DFT results

rhombohedral Sr2Mg15Hg2 (R-3m, #166) / r²SCAN / unit cell volume (hexagonal axes): 1430 Å³ / number of formula units Z: 3
B2 TaRu / GGA-PBEsol / unit cell volume: 31.00 Å³ / number of formula units Z: 1
cubic BaSnO3 (Pm-3m) / r²SCAN / unit cell volume (Z = 1): 70.73 Å³
Ag (C2/m) / PET-OMAD-S (machine-learned potential) / unit cell volume: 33.21 Å³ / number of atoms in the cell: 2
Nb (columbium) / ADP (force field) / unit cell volume: 35.45 Å³ / number of atoms in the cell: 2
monoclinic Ba2SrIn2O6 (C2/m, #12) / SevenNet-0 (machine-learned potential) / unit cell volume (22 atoms): 441.1 Å³ / volume per atom: 20.05 Å³
Ag2CuSbSe4 (I-42m) / BEEF-vdW / unit cell volume: 438.7 Å³ / number of formula units Z: 2 / volume per atom: 27.42 Å³
monoclinic zirconium oxide (P2_1/c, #14) / r²SCAN / unit cell volume: 141.7 Å³ / number of formula units Z: 4 / volume per atom: 11.80 Å³
monoclinic Nb3Se5S (Cm, #8) / rev-vdW-DF2 / unit cell volume (Z = 2): 394.9 Å³
VGeO4 (I41md) / MACE-MPA-0 (machine-learned potential) / unit cell volume: 242.6 Å³ / number of atoms in the cell: 24
triclinic V2SiSe5 (P-1, #2) / r2SCAN+rVV10 / unit cell volume: 680.0 Å³ / number of formula units Z: 4
FrCsAgGaF6 (F-43m) / r2SCAN+D3(BJ)-ATM / unit cell volume: 685.9 Å³ / number of atoms in the cell: 40
triclinic SnTaS3 (P1, #1) / r2SCAN+rVV10 / unit cell volume: 676.8 Å³ / number of atoms in the cell: 30
cubic MgYPt2 (Fm-3m, #225) / SevenNet-l3i5 (machine-learned potential) / unit cell volume (16 atoms): 307.3 Å³ / volume per atom: 19.21 Å³
orthorhombic CeCo2Ni2Si (Cccm, #66) / r²SCAN / unit cell volume (24 atoms): 325.9 Å³ / volume per atom: 13.58 Å³
tetragonal Cs2PdI6 (I4/mmm, #139) / PET-MAD-S 1.6 (machine-learned potential) / unit cell volume: 756.1 Å³ / number of formula units Z: 2